DFT results

crystal & symmetry & system & method & result \\
\hline
orthorhombic BeZnTe$_{2}$ & Pmn2$_{1}$, No. 31 & Li$_{Zn}$, in the growth that favours it most & r2SCAN+rVV10 with HSE06 band edges & formation energy with Fermi level at valence band top (charge 0) 0.94 eV; formation energy with Fermi level at valence band top (charge -1) 1.00 eV \\
Zn3CoFe8O16 & Cm & - & r2SCAN+U & bulk modulus 185 GPa \\